Calculated properties

formula	space group	system	functional	remark	result
O1-NiO2	-	holes in the valence band	HSE06 + SOC	-	600 K Seebeck coefficient when doped to 1e+18 carriers per cubic centimeter 799 μV/K; 600 K Seebeck coefficient when doped to 1e+19 carriers per cubic centimeter 600 μV/K; 600 K Seebeck coefficient when doped to 1e+21 carriers per cubic centimeter 207 μV/K
La3Au3Sb4	I-43d	electrons	HSE06 + SOC	-	600 K Seebeck coefficient when doped to 1e+18 carriers per cubic centimeter -508 μV/K; 600 K Seebeck coefficient when doped to 1e+19 carriers per cubic centimeter -316 μV/K; 600 K Seebeck coefficient when doped to 1e+20 carriers per cubic centimeter -162 μV/K; 600 K Seebeck coefficient when doped to 1e+21 carriers per cubic centimeter -64 μV/K
Ag2HgSSe3Si	Cm	holes in the valence band	r²SCAN + SOC	The undoped crystal's own electrons and holes change the coefficient by 10 μV/K or more up to 10¹⁸ per cm³ at 600 K and up to 10¹⁹ at 900 K, and the second set's often at heavier doping and lower temperature too. Those values, of which some even have their sign reversed, hang on the gap, and on giving electrons and holes the same relaxation time. r2SCAN usually makes a gap too narrow. HSE06 gives these bands a gap of 1.21 eV	600 K Seebeck coefficient when doped to 1e+18 carriers per cubic centimeter 620 μV/K; 600 K Seebeck coefficient when doped to 1e+19 carriers per cubic centimeter 442 μV/K; 600 K Seebeck coefficient when doped to 1e+20 carriers per cubic centimeter 254 μV/K; 600 K Seebeck coefficient when doped to 1e+21 carriers per cubic centimeter 105 μV/K
Zn(N3)2	P21/c	holes	r²SCAN + SOC	-	600 K Seebeck coefficient when doped to 1e+18 carriers per cubic centimeter 753 μV/K; 600 K Seebeck coefficient when doped to 1e+19 carriers per cubic centimeter 554 μV/K; 600 K Seebeck coefficient when doped to 1e+20 carriers per cubic centimeter 356 μV/K; 600 K Seebeck coefficient when doped to 1e+21 carriers per cubic centimeter 161 μV/K
I4Rb2Zn	P2_1/m	holes in the valence band	r²SCAN + SOC	-	600 K Seebeck coefficient when doped to 1e+18 carriers per cubic centimeter 644 μV/K; 600 K Seebeck coefficient when doped to 1e+19 carriers per cubic centimeter 446 μV/K; 600 K Seebeck coefficient when doped to 1e+20 carriers per cubic centimeter 255 μV/K; 600 K Seebeck coefficient when doped to 1e+21 carriers per cubic centimeter 97 μV/K
La2Bi2Ti3O12	Fmm2	holes	r²SCAN + SOC	-	600 K Seebeck coefficient when doped to 1e+18 carriers per cubic centimeter 806 μV/K; 600 K Seebeck coefficient when doped to 1e+19 carriers per cubic centimeter 608 μV/K; 600 K Seebeck coefficient when doped to 1e+20 carriers per cubic centimeter 410 μV/K; 600 K Seebeck coefficient when doped to 1e+21 carriers per cubic centimeter 220 μV/K
Ag2AlAuF6	C2/m	holes in the valence band	r²SCAN + SOC	-	600 K Seebeck coefficient when doped to 1e+18 carriers per cubic centimeter 832 μV/K; 600 K Seebeck coefficient when doped to 1e+19 carriers per cubic centimeter 634 μV/K; 600 K Seebeck coefficient when doped to 1e+20 carriers per cubic centimeter 436 μV/K; 600 K Seebeck coefficient when doped to 1e+21 carriers per cubic centimeter 239 μV/K
AsPRu	Pmn2_1	holes in the valence band	r²SCAN + SOC	The undoped crystal's own electrons and holes change the coefficient by 10 μV/K or more up to 10¹⁹ per cm³ at 600 K and up to 10²⁰ at 900 K, and the second set's often at heavier doping and lower temperature too. Those values hang on the gap, and on giving electrons and holes the same relaxation time. r2SCAN usually makes a gap too narrow. HSE06 gives these bands a gap of 0.95 eV	600 K Seebeck coefficient when doped to 1e+18 carriers per cubic centimeter 196 μV/K; 600 K Seebeck coefficient when doped to 1e+19 carriers per cubic centimeter 457 μV/K; 600 K Seebeck coefficient when doped to 1e+20 carriers per cubic centimeter 290 μV/K; 600 K Seebeck coefficient when doped to 1e+21 carriers per cubic centimeter 139 μV/K